Simulation summary

When Na2Zn(PO4)(OH) (P21/c, no. 14) is calculated with r2SCAN, the unit cell volume (40 atoms) is 469.2 Å³ and the volume per atom is 11.73 Å³. We ran r2SCAN on LiLuNiGe (F-43m, no. 216) and found that its cell volume V (16 atoms) is 234.6 Å³. We ran r2SCAN on Mg3SbAs (P3m1, no. 156) and found that its unit-cell volume is 118.7 Å³ and its number of formula units Z is 1. When Y2TiB4N (P63/mmc, no. 194) is calculated with r2SCAN, the conventional cell volume is 179.8 Å³ and the number of formula units Z is 2. We ran PBEsol on Li2Mo3Ir15 (Cmmm, no. 65) and found that its unit cell volume is 556.0 Å³, its number of formula units Z is 2 and its volume per atom is 13.90 Å³. When MgSbAlTe4 (I-4, no. 82) is calculated with PBE0, the cell volume V (14 atoms) is 493.1 Å³. We ran r2SCAN on VMoNi8 (Pmmm, no. 47) and found that its cell volume is 111.7 Å³ and its number of formula units Z is 1. We ran TPSS on HfMoN2 (P312, no. 149) and found that its conventional cell volume (Z = 3) is 131.3 Å³ and its volume per atom is 10.94 Å³. We ran r2SCAN+rVV10 on NaCuSnCl6 (P-31c, no. 163) and found that its unit cell volume (Z = 2) is 421.6 Å³. When Ga3Ge2As3 (I213, no. 199) is calculated with r2SCAN+rVV10, the volume of the conventional unit cell (64 atoms) is 1453 Å³. When K2RaSnTe4 (I-42m, no. 121) is calculated with r2SCAN+rVV10, the cell volume V (Z = 2) is 604.3 Å³. When LiAlGe (F-43m) is calculated with PBE, the volume of the unit cell (Z = 4) is 217.6 Å³.